First-principles data

Li2W2O7 (space group P-1), interstitial Li
functional: r²SCAN with HSE06 band edges
zero phonon line (hole capture at charge 0): 4.10 eV
mean phonon energy (hole capture at charge 0): 81 meV
emission peak if radiative (hole capture at charge 0): 3.22 eV
emission width at 300 K (hole capture at charge 0): 0.65 eV